Computed values

The (11-23) face of hexagonal Hf2Mn3Si (P6_3/mmc) was studied in r²SCAN, where its surface energy equals 2.28 J/m2.

Within PBEsol, the (0001) face of hexagonal Zr5Sb3O (P6_3/mcm) is found to have a surface energy of 1.17 J/m2.

The (010) face of monoclinic RbV3O8 (P2_1/m) (outermost layer O (out of VO), subsurface V (out of VO), O, O, RbVO2, O, O and VO) was studied in r²SCAN, where its surface energy equals 0.41 J/m2.

Within HSE06, the (100) face of monoclinic Cu8Al3 (C2/m) (film thickness 8.0 Å) (remark: doubtful: it includes the strain energy of another functional's geometry) is found to have a surface energy of 1.68 J/m2.

The (10-11) face of trigonal Ba2H3Br (P-3m1) was studied in r²SCAN, where its surface energy equals 0.35 J/m2.

Within r²SCAN, the (110) face of cubic Mn2FeSi (F-43m) (outermost layer Mn2FeSi, subsurface Mn2FeSi) is found to have a surface energy of 2.07 J/m2.

Within r²SCAN, the (101) face of scheelite-type BaMoO4 (I4_1/a) is found to have a surface energy of 0.54 J/m2.

Within r2SCAN+rVV10, the (01-12) face of rhombohedral In3Al2BiSb4 (R3m) (remark: may be polar) is found to have a surface energy of 0.71 J/m2.

Within r2SCAN+rVV10, the (110) face of cubic VCoSb (F-43m) is found to have a surface energy of 1.48 J/m2.

Within r2SCAN+rVV10, the (100) face of monoclinic Ag2Pd7F18 (P2_1/c) is found to have a surface energy of 0.99 J/m2.

The (100) face of tetragonal YSeF (P4/nmm) (film thickness 11.5 Å) was studied in r2SCAN+D3(BJ)-ATM, where its surface energy equals 0.99 J/m2.

Within r²SCAN, the (110) face of tetragonal K5Ag8ScF32 (P422) (remark: may be polar) is found to have a surface energy of 0.33 J/m2.

Within LDA (VWN), the (110) face of monoclinic CsPdBr3 (C2/c) (film thickness 6.3 Å) (remark: doubtful: it includes the strain energy of another functional's geometry) is found to have a surface energy of 0.15 J/m2.

The (0001) surface of Ti5Ga3 (P63/mcm) (ending in half a plane of Ti over Ti3Ga3) was studied in r²SCAN, where its surface energy equals 1.84 J/m2.

Within r²SCAN, the (105) face of tetragonal Mn2Co2Al3 (I4/mmm) is found to have a surface energy of 2.09 J/m2.

The (001) face of monoclinic Nb2VC2 (C2/m) (film thickness 11.0 Å) was studied in PET-MAD-S 1.6 (machine-learned potential), where its surface energy equals 2.76 J/m2.

The (001) surface of Cu3Al (Pmmn) (ending in 2 Cu over CuAl) was studied in r²SCAN, where its surface energy equals 1.45 J/m2.

The (10-13) face of trigonal AlGeTe3 (P-31m) (outermost layer Te, subsurface Te, half a plane of Ge, Te, Al, Te and Te) was studied in r2SCAN+rVV10, where its surface energy equals 0.25 J/m2.

Within r²SCAN, the (211) face of tetragonal Ba6Zn6ZrS14 (I4/mcm) (remark: perhaps lowered by a distortion) is found to have a surface energy of 0.59 J/m2.

The (101) face of L10 FePd was studied in r²SCAN, where its surface energy equals 1.79 J/m2.

The (111) face of orthorhombic CaLa2ZrO6 (Ibca) was studied in r²SCAN, where its surface energy equals 0.76 J/m2.

The (110) face of monoclinic Ag2HgSiTeS3 (Cm) was studied in r2SCAN+rVV10, where its surface energy equals 0.43 J/m2.

Within r²SCAN, the (013) face of orthorhombic MnZnGe (Cmcm) is found to have a surface energy of 0.62 J/m2.

The (100) surface of BaCdGa4O8 (Imm2) was studied in r²SCAN, where its surface energy equals 1.13 J/m2.